Compound & Space group & Functional & Result \\
\hline
InAuSb2 & R3m & PET-OMat-S (machine-learned potential) & volume of the unit cell (hexagonal axes, 12 atoms) 395.5 Å³; volume per atom 32.96 Å³ \\
AlVO4 & P42/mmc & DFT-r2SCAN & volume of the unit cell (24 atoms) 253.0 Å³; volume per atom 10.54 Å³ \\
tetragonal Nd2Ru4Si3P & P4mm, #99 & DFT-r2SCAN & volume of the unit cell 170.0 Å³; number of atoms in the cell 10 \\
monoclinic Cs2KInBr6 & P2_1/c, #14 & r²SCAN+rVV10 & volume of the unit cell 743.6 Å³; number of formula units Z 2 \\
LiNbIrGa & F-43m & vdW-DF-C09 & volume of the unit cell (Z = 4) 229.1 Å³ \\
monoclinic In2SSeTe & Cm, #8 & DFT-PBEsol & volume of the unit cell (10 atoms) 299.8 Å³ \\
hexagonal FeS & P6_3/mmc, #194 & DFT-PBEsol & volume of the unit cell (Z = 2) 46.98 Å³ \\
4H-SnSe2 & - & HSE06+D3 & volume of the unit cell 147.8 Å³; number of atoms in the cell 6 \\